Computed values

Within r2SCAN meta-GGA, Ti3SiN2 (P63/mmc) is found to have a shear modulus of 138 GPa and a Young's modulus of 342 GPa. NbWRu2Ni4Si10 (C2) (at 1.5 GPa) was studied in SevenNet-0 (machine-learned potential), where its volume equals 14.2 Å³ per atom.